AlGaInSb3 (Cm, No. 8) | r2SCAN+SOC (remark: doubtful: it includes the strain energy of another functional's geometry) | Ga2AlSb3–In2AlSb3 mixing energy (Cm endmembers as reference) 5.185 meV/atom